{"compound": "tetragonal CdCaCs2P2", "space_group": "P-4m2, tetragonal", "method": "r²SCAN+rVV10", "volume of the unit cell [Å³]": 185.9, "number of formula units Z": 1, "volume per atom [Å³]": 30.99}
{"compound": "orthorhombic Cd3Tm", "space_group": "Cmcm, orthorhombic", "method": "DFT-r2SCAN", "conventional cell volume (Z = 4) [Å³]": 359.7}
{"compound": "rhombohedral MoTa2HfO6", "space_group": "R3, rhombohedral", "method": "DFT-r2SCAN", "unit cell volume (hexagonal axes) [Å³]": 351.1, "number of formula units Z": 3}
{"compound": "triclinic RuZn6Hg10LiO18", "space_group": "P1, triclinic", "method": "DFT-r2SCAN", "unit-cell volume (36 atoms) [Å³]": 533.9}
{"compound": "tetragonal Al3Ti2", "space_group": "I4/mmm, tetragonal", "method": "PET-OMAD-S (machine-learned potential)", "volume of the unit cell [Å³]": 161.7, "number of formula units Z": 2, "volume per atom [Å³]": 16.17}
{"compound": "orthorhombic SnSc3N", "space_group": "Cmmm, orthorhombic", "method": "DFT-r2SCAN", "cell volume V [Å³]": 359.4, "number of atoms in the cell": 20}
{"compound": "monoclinic WVNaO6", "space_group": "Cm, monoclinic", "method": "DFT-r2SCAN", "unit cell volume [Å³]": 231.3, "number of atoms in the cell": 18, "volume per atom [Å³]": 12.85}
{"compound": "cubic AlPbBaSbO6", "space_group": "F-43m, cubic", "method": "DFT-r2SCAN", "volume of the conventional unit cell [Å³]": 494.0, "number of atoms in the cell": 40}
{"compound": "orthorhombic NiPt2Co", "space_group": "Pmm2, orthorhombic", "method": "EAM (force field)", "cell volume (4 atoms) [Å³]": 51.25}
{"compound": "hexagonal Al3RhY3Ge2", "space_group": "P-62m, hexagonal", "method": "MS2", "unit cell volume [Å³]": 175.4, "number of atoms in the cell": 9}
{"compound": "monoclinic GdLiGe2O6", "space_group": "C2/c, monoclinic", "method": "PBE+U", "cell volume V [Å³]": 548.8, "number of formula units Z": 4, "volume per atom [Å³]": 13.72}
{"compound": "BaYPd2Ga2", "space_group": "P-3m1", "method": "optB88-vdW", "cell volume V (6 atoms) [Å³]": 140.6}
{"compound": "rhombohedral Zn7S4Te3", "space_group": "R3m, rhombohedral", "method": "DFT-PBEsol", "conventional cell volume (hexagonal axes, Z = 3) [Å³]": 956.7}
{"compound": "monoclinic Sn4S3Te", "space_group": "C2/m, monoclinic", "method": "PET-OMat-S (machine-learned potential)", "unit-cell volume [Å³]": 428.7, "number of formula units Z": 2}
{"compound": "rhombohedral Ba2STe", "space_group": "R3m, rhombohedral", "method": "AM05", "volume of the conventional unit cell (hexagonal axes) [Å³]": 447.1, "number of atoms in the cell": 12}
{"compound": "rhombohedral Al2Li3", "space_group": "R-3m, rhombohedral", "method": "optB86b-vdW", "cell volume (hexagonal axes, 15 atoms) [Å³]": 240.9}
{"compound": "orthorhombic Zr3SiS", "space_group": "Cmcm, orthorhombic", "method": "DFT-HSE06", "cell volume V (Z = 4) [Å³]": 382.6}
{"compound": "Ag8In3Sb", "space_group": "R3m", "method": "DFT-r2SCAN", "volume of the conventional unit cell (hexagonal axes, Z = 3) [Å³]": 727.8}
{"compound": "CsCl-type LiMg", "method": "PBE+D4", "unit cell volume [Å³]": 39.87, "number of atoms in the cell": 2, "volume per atom [Å³]": 19.93}
{"compound": "cubic PdCoFe2", "space_group": "Fm-3m, cubic", "method": "DFT-r2SCAN", "cell volume (Z = 4) [Å³]": 205.1, "volume per atom [Å³]": 12.82}
{"compound": "tetragonal TiSe", "space_group": "P4/mmm, tetragonal", "method": "DFT-r2SCAN", "cell volume [Å³]": 32.82, "number of atoms in the cell": 2}
{"compound": "orthorhombic AlNi2UCe", "space_group": "Cmmm, orthorhombic", "method": "DFT-r2SCAN", "volume of the unit cell [Å³]": 374.0, "number of atoms in the cell": 20, "volume per atom [Å³]": 18.70}
{"compound": "CsNaZn2P2", "space_group": "P4mm", "method": "r²SCAN+D3(BJ)", "conventional cell volume [Å³]": 141.9, "number of atoms in the cell": 6}
{"compound": "Na2CaNbF8", "space_group": "I-4m2", "method": "DFT-r2SCAN", "unit cell volume (24 atoms) [Å³]": 294.7}
{"compound": "hexagonal Mn5Si3", "space_group": "P6_3/mcm, hexagonal", "method": "vdW-DF-C09", "remark": "doubtful", "conventional cell volume (16 atoms) [Å³]": 176.8}
{"compound": "chalcopyrite GaInP2", "space_group": "I-42d, tetragonal", "method": "DFT-r2SCAN", "unit cell volume [Å³]": 365.1, "number of formula units Z": 4}
{"compound": "tetragonal AgMgSr4", "space_group": "P4/mmm, tetragonal", "method": "DFT-r2SCAN", "unit cell volume [Å³]": 242.6, "number of formula units Z": 1}
{"compound": "orthorhombic FeSb2S4", "space_group": "Pnma, orthorhombic", "method": "DFT-PBEsol", "remark": "doubtful", "cell volume [Å³]": 529.4, "number of atoms in the cell": 28, "volume per atom [Å³]": 18.91}
{"compound": "AgO", "space_group": "P42/mmc", "method": "DFT (LDA)", "unit-cell volume (4 atoms) [Å³]": 55.66}
{"compound": "tetragonal TiCs2Br4Cl2", "space_group": "I4/mmm, tetragonal", "method": "DFT (LDA)", "volume of the unit cell [Å³]": 523.8, "number of atoms in the cell": 18}
{"compound": "hemimorphite (Zn4Si2O7(OH)2·H2O)", "method": "DFT-r2SCAN", "conventional cell volume (Z = 2) [Å³]": 460.0, "volume per atom [Å³]": 11.50}
{"compound": "monoclinic Zn3AuNi", "space_group": "P2_1/m, monoclinic", "method": "DFT-r2SCAN", "cell volume V [Å³]": 137.4, "number of formula units Z": 2}